Computed values

PBEsol+DMFT gives a V3Co7(100) slab (C2/m) (6.2 Å film) a γ of 63.70 mJ/(mol K²).

PBEsol+DMFT gives RhAg2F8 (C2/m) a γ of 48.02 mJ/(mol K²).

PBEsol+DMFT gives a Lu2Ni2In(100) slab (P4/mbm) (3.6 Å film) a γ of 15.365 mJ/(mol K²).

PBEsol+DMFT predicts that VCo5 (C2/m) has a γ of 55.926 mJ/(mol K²).

PBEsol+DMFT gives Nb3Pb (Cmcm) a γ of 7.524 mJ/(mol K²).

PBEsol+DMFT gives TaWMo2 (P4/mmm) a γ of 4.408 mJ/(mol K²).

PBEsol+DMFT predicts that TiIn (Pmma) has a γ of 8.064 mJ/(mol K²).

PBEsol+DMFT gives HfTi2Te6 (P-31m) (P-31m order with 67% unlike pairs) a γ of 10.098 mJ/(mol K²).